DFT results

La on Al's site in La4Al2O9 (space group P21/c) (site 4e at 0.15 0.19 0.62) was studied in r²SCAN with HSE06 band edges, where its number of unpaired spins in charge state +2 equals 0.00, its number of unpaired spins in charge state +1 equals 1, its number of unpaired spins in charge state 0 equals 0.00, its number of unpaired spins in charge state -1 equals 1 and its number of unpaired spins in charge state -2 equals 2.
Within r²SCAN with HSE06 band edges, a P monovacancy (V_P) in chalcopyrite MgSiP2 (space group I-42d, no. 122) is found to have a number of unpaired spins in charge state +3 of 0.00, a number of unpaired spins in charge state +2 of 1, a number of unpaired spins in charge state +1 of 0.00, a number of unpaired spins in charge state 0 of 1 and a number of unpaired spins in charge state -1 of 0.00.
A vanadium substitutional on Cu in enargite-type Cu3PS4 (2a position with (x, y, z) = (0, 0.15, 0)) was studied in r²SCAN with HSE06 band edges, where its number of unpaired spins in charge state +2 equals 2, its number of unpaired spins in charge state +1 equals 3, its number of unpaired spins in charge state 0 equals 2, its number of unpaired spins in charge state -1 equals 3 and its number of unpaired spins in charge state -2 equals 2.
A N substitutional on O (N_O) in orthorhombic Ag2BiO3 (space group Pnn2, no. 34) (multiplicity 4, Wyckoff letter c, fractional position 0.2, 0.82, 0.82) was studied in r²SCAN with HSE06 band edges, where its number of unpaired spins in charge state +3 equals 0.00, its number of unpaired spins in charge state +2 equals 1 and its number of unpaired spins in charge state -1 equals 0.00.